DFT results

Within r²SCAN, GdCaO2 [R-3m] is found to have an elastic tensor component C11 of 236 GPa, an elastic tensor component C12 of 72.6 GPa, an elastic tensor component C13 of 91.1 GPa, an elastic tensor component C33 of 230 GPa, an elastic tensor component C44 of 95.5 GPa and an elastic tensor component C14 of 21.7 GPa.
P-3m1 La2O3(01-11) on R-3m NaErS2(10-11), fit 3 was studied in r2SCAN+rVV10 with HSE06 band edges (remark: 4f levels left out), where its barrier height for holes going from La2O3 to NaErS2 equals -1.91 eV and its barrier height for electrons going from NaErS2 to La2O3 equals 0.229 eV.
Ti3Zn2O8 [R-3m] was studied in r²SCAN, where its volume per atom equals 11.1 Å3/atom.
Within r²SCAN, Ba3InTe2O9 [P-3m1] is found to have a N(EF) including spin-orbit coupling of 0.19 per eV per atom.